Simulation summary

[r²SCAN's bands fitted to HSE06's (with spin-orbit coupling)] CdInAlTe4 (space group I-4), temperature: 900, bands: hse06, doping: 19: band gap Eg used in the calculation (HSE06 including spin–orbit interaction, overlap counted as negative) = 1.74 eV